Calculated properties

- O1-NiO2 (P-3m1), +1.6% uniaxial strain along [1-100]: DFT-LDA (remark: doubtful: it relaxed to a cell whose proportions differ from the given one's by over 8%) minimum optical phonon frequency ω$_{min}$ at the Γ point (imaginary modes negative) 503.8 cm-1
- orthorhombic TaAsSe (Pbcm): SevenNet-0 (machine-learned potential) minimum optical phonon frequency ω$_{min}$ at the Γ point (imaginary modes negative) 41.14 cm-1
- tetragonal Al$_{3}$NAs$_{2}$ (I-4m2), under 4 GPa: DFT (PBEsol) minimum optical phonon frequency ω$_{min}$ at the Γ point (imaginary modes negative) 71.41 cm-1, Tr(κ$_{L}$)/3 at room temperature 16.14 W m-1 K-1, lattice thermal conductivity κ$_{⊥}$ (normal to c) at room temperature 20.10 W m-1 K-1, lattice thermal conductivity (κ$_{xx}$ + κ$_{yy}$ + κ$_{zz}$)/3 at room temperature with one isotope per element 16.15 W m-1 K-1
- triclinic SeTe$_{2}$ (P1), ε$_{biax}$ = -1% in the (001) plane: HSE06+D3 minimum optical phonon frequency ω$_{min}$ at the Γ point (imaginary modes negative) 44.52 cm-1
- Fe3Ga (Immm), +2% uniaxial strain along [010]: PET-OMat-S (machine-learned potential) minimum optical phonon frequency ω$_{min}$ at the Γ point (imaginary modes negative) 134.2 cm-1
- rhombohedral HgCd$_{4}$SeTe$_{4}$ (R3m): PET-OMat-S (machine-learned potential) minimum optical phonon frequency ω$_{min}$ at the Γ point (imaginary modes negative) 18.87 cm-1
- tetragonal BiTl$_{4}$Sb$_{3}$ (I4/mmm), fixed In$_{4}$BiSb$_{3}$ cell: r²SCAN+D3(BJ) minimum optical phonon frequency ω$_{min}$ at the Γ point (imaginary modes negative) -93.95 cm-1
- cubic AlCa$_{2}$AsO$_{6}$ (Fm-3m), fixed Sr$_{2}$AlAsO$_{6}$ cell: DFT (PBEsol) minimum optical phonon frequency ω$_{min}$ at the Γ point (imaginary modes negative) -185.3 cm-1, direction-averaged optical dielectric constant 4.108, orientationally averaged refractive index in the long-wavelength limit 2.027, optical anisotropy Δn (n$_{e}$ − n$_{o}$) 0.000
- Nb2B (R3m): r2SCAN meta-GGA minimum optical phonon frequency ω$_{min}$ at the Γ point (imaginary modes negative) -88.12 cm-1
- tetragonal ZnCoRhV (I-4m2), under 20 GPa: HSE06 hybrid DFT minimum optical phonon frequency ω$_{min}$ at the Γ point (imaginary modes negative) 210.7 cm-1
- HgZn3S3Se (R3m): HSE06 hybrid DFT minimum optical phonon frequency ω$_{min}$ at the Γ point (imaginary modes negative) 31.10 cm-1
- tetragonal VYSe$_{4}$ (I4$_{1}$/amd): PET-OMAD-S (machine-learned potential) minimum optical phonon frequency ω$_{min}$ at the Γ point (imaginary modes negative) -26.68 cm-1
- XeF2 (I4/mmm): DFT-LDA minimum optical phonon frequency ω$_{min}$ at the Γ point (imaginary modes negative) 138.3 cm-1
- Ge2 S1 Se2 Te1 (Cm, monoclinic), at the lattice parameters of Si₂STeSe₂: r²SCAN+D3(BJ) minimum optical phonon frequency ω$_{min}$ at the Γ point (imaginary modes negative) 55.31 cm-1
- hexagonal Au$_{2}$B (P6$_{3}$/mmc): HSE06 hybrid DFT minimum optical phonon frequency ω$_{min}$ at the Γ point (imaginary modes negative) 41.25 cm-1
- trigonal GaSiO$_{3}$ (P-31m): PET-OMat-S (machine-learned potential) minimum optical phonon frequency ω$_{min}$ at the Γ point (imaginary modes negative) 177.2 cm-1, Tr(κ$_{L}$)/3 at room temperature 35.58 W m-1 K-1, lattice thermal conductivity κ$_{⊥}$ (normal to c) at room temperature 41.02 W m-1 K-1, lattice thermal conductivity in the c direction at room temperature 24.71 W m-1 K-1, lattice thermal conductivity (κ$_{xx}$ + κ$_{yy}$ + κ$_{zz}$)/3 at room temperature with one isotope per element 36.05 W m-1 K-1
- tetragonal ZrBaN$_{2}$ (I-42d): DFT (PBEsol) minimum optical phonon frequency ω$_{min}$ at the Γ point (imaginary modes negative) 102.4 cm-1, direction-averaged optical dielectric constant 6.990, orientationally averaged refractive index in the long-wavelength limit 2.644, optical anisotropy Δn (n$_{e}$ − n$_{o}$) -0.155
- MnCo4Ga3 (R-3m), -2.4% biaxial strain in the (0001) plane: DFT (PBEsol) minimum optical phonon frequency ω$_{min}$ at the Γ point (imaginary modes negative) 144.9 cm-1
- tetragonal ZnPdY$_{4}$ (P4/mmm): HSE06 hybrid DFT minimum optical phonon frequency ω$_{min}$ at the Γ point (imaginary modes negative) 56.86 cm-1
- monoclinic In$_{4}$ScLuS$_{8}$ (C2/m), ε$_{biax}$ = -1% in the (010) plane: DFT (PBEsol) minimum optical phonon frequency ω$_{min}$ at the Γ point (imaginary modes negative) 47.10 cm-1
- monoclinic SnCdAg$_{2}$STe$_{3}$ (Cm), -3% [010] uniaxial strain, lateral dimensions fixed: DFT (PBEsol) minimum optical phonon frequency ω$_{min}$ at the Γ point (imaginary modes negative) 22.77 cm-1
- tetragonal CoTa$_{4}$Si (I422), +1.6% [110] uniaxial strain, lateral dimensions fixed: r2SCAN meta-GGA minimum optical phonon frequency ω$_{min}$ at the Γ point (imaginary modes negative) 90.27 cm-1
- tetragonal Al$_{5}$PtTi (P4/mmm): SevenNet-0 (machine-learned potential) minimum optical phonon frequency ω$_{min}$ at the Γ point (imaginary modes negative) 62.55 cm-1
- hexagonal GaZnSr (P6$_{3}$/mmc): DFT (PBEsol) minimum optical phonon frequency ω$_{min}$ at the Γ point (imaginary modes negative) 63.35 cm-1
- SrMn2As2 (I4/mmm), at 0.5 GPa: SevenNet-l3i5 (machine-learned potential) minimum optical phonon frequency ω$_{min}$ at the Γ point (imaginary modes negative) 72.85 cm-1
- CsRbGeCl4 (I4mm), +1% uniaxial strain along [110]: PET-MAD-S 1.6 (machine-learned potential) minimum optical phonon frequency ω$_{min}$ at the Γ point (imaginary modes negative) -112.5 cm-1
- Ti2TaGe3 (P2/m): MACE-MPA-0 (machine-learned potential) minimum optical phonon frequency ω$_{min}$ at the Γ point (imaginary modes negative) -33.75 cm-1
- triclinic In$_{2}$AgCuSe$_{2}$Te$_{2}$ (P1), +0.75% [010]/[100] shear strain: DFT (PBEsol) minimum optical phonon frequency ω$_{min}$ at the Γ point (imaginary modes negative) 40.10 cm-1
- Hf2Nb2CN3 (Pmm2): DFT (PBEsol) minimum optical phonon frequency ω$_{min}$ at the Γ point (imaginary modes negative) 105.0 cm-1
- rhombohedral AlZnPSe (R3m): r2SCAN meta-GGA minimum optical phonon frequency ω$_{min}$ at the Γ point (imaginary modes negative) 83.27 cm-1
- monoclinic Mo$_{3}$V$_{2}$Nb (C2/m): HSE06 hybrid DFT minimum optical phonon frequency ω$_{min}$ at the Γ point (imaginary modes negative) 183.2 cm-1
- cubic InY$_{3}$O (Pm-3m): HISS minimum optical phonon frequency ω$_{min}$ at the Γ point (imaginary modes negative) 115.9 cm-1